Calculated properties

We ran r2SCAN+rVV10 on TiZnN2 (Pna2_1) and found that its cell volume is 189.9 Å³ and its number of atoms in the cell is 16.